Task: estimate the r2SCAN+rVV10 result for the (101) surface of LaSeCl (Pnma) (ending in Cl over La).
Answer: directionally averaged tensile surface stress 0.5 N/m

Task: estimate the r2SCAN meta-GGA result for the (10-10) surface of PrAuSn (P63/mmc) (ending in half a plane of Pr over AuSn).
Answer: directionally averaged tensile surface stress -0.3 N/m

Q: What does r2SCAN+rVV10 give for AuP10(100) (#2) (terminated by 2 P, with 2 P and AuP beneath)?
A: The directionally averaged tensile surface stress is -0.3 N/m.

Task: estimate the r2SCAN meta-GGA result for Zr4Fe4Si7(110) (#139) (terminated by half a layer of Si, with half a layer of Fe, half a layer of Si and 2 Si beneath).
Answer: directionally averaged tensile surface stress 0.4 N/m

Task: estimate the r2SCAN meta-GGA result for Sc3Ni2Si4(100) (#62) (terminated by half a layer of Sc, with Sc beneath).
Answer: directionally averaged tensile surface stress 1.0 N/m

Q: What does r2SCAN+rVV10 give for the (010) surface of In3AsP2 (Cc) (ending in In2AsP over In2P2)?
A: The directionally averaged tensile surface stress is 0.6 N/m.

Task: estimate the r2SCAN meta-GGA result for Cu2As(001) (#129) (Cu-terminated, with As beneath).
Answer: directionally averaged tensile surface stress 2.9 N/m

Q: What does r2SCAN meta-GGA give for the (103) surface of Sc3SiS2 (Immm) (ending in Sc3SiS2 over Sc3SiS2)?
A: The directionally averaged tensile surface stress is 1.6 N/m.

Task: estimate the r2SCAN meta-GGA result for ZrRh3B(111) (#221) (terminated by half a layer of B, with ZrRh3 beneath).
Answer: directionally averaged tensile surface stress 2.1 N/m

Task: estimate the r2SCAN+rVV10 result for C12H8Cl2FeN4(001) (#14) (terminated by half a layer of H, with half a layer of H, C, CH, C, Cl, N, H, N, C, C, FeC2, C, C, N, H, N, Cl, C, CH, C, 2 H, 2 H and C beneath).
Answer: directionally averaged tensile surface stress 0.0 N/m

Q: What does r2SCAN meta-GGA give for Sc5NiPd4(110) (#123) (Sc5NiPd4-terminated, with Sc5NiPd4 beneath)?
A: The directionally averaged tensile surface stress is 1.6 N/m.

Task: estimate the r2SCAN meta-GGA result for the (101) surface of Sc4SiSe3 (I4/mmm) (ending in half a plane of ScSe over ScSe and ScSi).
Answer: directionally averaged tensile surface stress 1.1 N/m